Calculated properties

[DFT (r2SCAN)] AlB2-type HfB2: single-axis rms displacement u_rms (Hf, 0 K) = 0.024 Å, single-axis rms displacement u_rms (B, 0 K) = 0.051 Å
[hybrid DFT (HSE06)] C4H8Cd3N6O10S2 (space group P21/c): calculated minimum direct energy gap = 6.06 eV, calculated E_gap with SO coupling = 5.97 eV
[DFT-PBEsol] Ba4InGa5Si2 (space group Imm2): V/N = 27.8 A^3/atom
[DFT (r2SCAN)] Au3GeSb2 (space group I4/mmm): occupation n_5s per Sb atom = 1.8, barycentre of the filled part of the Sb 5s band referenced to the Fermi energy = -9.33 eV, occupation n_5p per Sb atom = 3.4, barycentre of the filled part of the Sb 5p band referenced to the Fermi energy = -3.50 eV
[r²SCAN+rVV10] Fr2CuCrS4 (space group Fddd): V/N = 29.2 A^3/atom
[DFT (r2SCAN)] MgNbB4 (space group Pmmm), (111)-oriented surface: work function Φ = 4.24 eV
[hybrid DFT (HSE06)] MgCrCl6 (space group R-3): net magnetization = 0.25 μ_B/atom
[HSE06+SOC] CaSc2Se4 (space group P2/m), n-type conduction: peak τ-scaled power factor σS²/τ at room temperature = 7.2 ×10¹⁰ W/(m K² s), peak τ-scaled power factor σS²/τ at 600 K = 24 ×10¹⁰ W/(m K² s), peak τ-scaled power factor σS²/τ at 900 K = 46 ×10¹⁰ W/(m K² s)
[DFT (r2SCAN)] Li3Nb7O19 (space group P63/m): r2SCAN gap without SOC = 2.63 eV
[DFT (r2SCAN)] Sr2Au3Zn6 (space group P-62m): occupation n_5d per Au atom = 9.8, barycentre of the filled part of the Au 5d band referenced to the Fermi energy = -4.95 eV, occupation n_3d per Zn atom = 10, barycentre of the filled part of the Zn 3d band referenced to the Fermi energy = -7.51 eV
[DFT (r2SCAN)] BaY2F8 (space group I-42m): convex hull distance ΔE_hull = 138 meV atom⁻¹, cohesion energy = 5.87 eV/atom, D_calc = 4.00 g/cm³ [experiment: BaY2F8 (monoclinic, C2/m): density = 4.97 g/cm³ (single crystal)]
[DFT-PBEsol] Sc2ZrC4 (space group P4/mmm): E_f = -0.57 eV/atom
[SCAN] TaPd (space group P4/mmm): calculated band gap E_g = 0.00 eV
[r²SCAN+U] SrCaMn2O6 (space group Pmc21), (110)-oriented surface, outermost layer O, subsurface half a layer of Mn and O: displacement of surface oxygen atoms away from the middle of the slab = 0.56 Å
[DFT-PBEsol] IrNiCu2 (space group C2/m), -2% biaxial strain in the (100) plane: V/N = 11.6 A^3/atom
[r²SCAN+rVV10] In5Se5Br (space group Pmn21): convex hull distance ΔE_hull = 12 meV atom⁻¹, cohesion energy = 3.26 eV/atom, D_calc = 5.92 g/cm³
[r²SCAN with hybrid band edges] ZnN0.18O0.73/4H-SiC insulator-semiconductor interface (remark: a learned potential made the glass): valence band discontinuity (barrier for holes from the semiconductor into the insulator) = 1.337 eV
[DFT (r2SCAN)] CoPaUS4 (space group P-1): net magnetization = 0.00 μ_B/atom
[DFT (r2SCAN)] ScZr3C4 (space group P2/c): EFG tensor eigenvalue V_zz for Sc = 0.20 ×10²¹ V/m², η_Q(Sc) = 0.04, magnitude of C_Q(Sc) = 1.07 MHz, frequency of the uppermost Sc NQR line = 0.230 MHz
[r²SCAN+U and PBEsol+U] CoSn2O5 (space group Cmcm): wavenumber of the most intense infrared band = 392 cm^-1, band strength A of the most intense IR absorption = 1109 km/mol, combined IR intensity of all vibrational modes = 5184 km/mol, max. polar LO freq. = 734 cm^-1
[DFT (r2SCAN)] SrZn2GaGe (space group Imm2): EFG tensor eigenvalue V_zz for Sr = 2.40 ×10²¹ V/m², η_Q(Sr) = 0.13, magnitude of C_Q(Sr) = 17.7 MHz, frequency of the uppermost Sr NQR line = 2.95 MHz, EFG tensor eigenvalue V_zz for Ga = -5.23 ×10²¹ V/m², η_Q(Ga) = 0.62
[DFT (r2SCAN)] Nb3O4N2 (space group I4/mcm), (100)-oriented surface (remark: perhaps lowered by a distortion): surface energy σ = 0.45 J m-2
[r²SCAN+U] BiMgCoO5 (space group P21/c): maximum spin moment within an atomic sphere = 2.88 Bohr magnetons, mean spin-splitting energy over the uppermost 1 eV of the occupied bands = 0.020 eV, mean spin splitting ⟨ΔE_s⟩ of the empty bands (lowest 1 eV) = 0.026 eV, energy of the lowest competing magnetic order relative to the lowest altermagnetic order = 0.4 meV per magnetic atom
[DFT (r2SCAN)] V2Mo6Al (space group C2/m): absorption cross section per unit volume of a small sphere in water from 400 to 700 nm = 8.9 μm²/μm³, absorption cross section per unit volume of a small sphere in water from 700 to 1350 nm = 3.0 μm²/μm³
[r²SCAN+rVV10] CaLaPS (space group R3m), at 300 K: size of cubic forces relative to harmonic forces in per cent for classical thermal motion = 16, four-phonon share of heat-carrying phonon scattering in per cent = 7, 100 × κ_C/(κ_P + κ_C) = 1
[DFT (r2SCAN)] AgGaSn2 (space group P4/mmm): density of states at the Fermi energy including spin-orbit interaction = 0.36 per eV per atom
[r²SCAN+rVV10] NaHgAs (space group Fddd): convex hull distance ΔE_hull = 20 meV atom⁻¹, cohesion energy = 1.96 eV/atom, D_calc = 5.98 g/cm³, formation energy with SOC = -0.333 eV/atom
[DFT (r2SCAN)] Hf3ZrC4 (space group Pm-3m): calculated E_gap with SO coupling = 0.00 eV
[DFT (r2SCAN)] BaPt2In4 (space group Pnma): E_f = -0.71 eV/atom
[r²SCAN with HSE06 band edges] Er2HfS5 (space group Pnma), interstitial H, in the growth that favours it most: E_form (E_F at midgap) = 1.36 eV
[r²SCAN+rVV10] C12H11BrO2 (space group P21): average C Bader charge = 0.14 e, average H Bader charge = 0.07 e, average O Bader charge = -1.17 e, average Br Bader charge = -0.09 e
[r²SCAN+U+rVV10] AlMoF6 (space group P21/c): modulus of rigidity (G) = 38 GPa, modulus of elasticity = 86 GPa